Calculated properties

Cu [Fm-3m] | DFT-PBE | volume of the conventional unit cell 47.51 Å³ | number of atoms in the cell 4
Nd6Co6As17 [I-43m] | DFT-PBE | volume of the conventional unit cell 1178 Å³ | number of atoms in the cell 58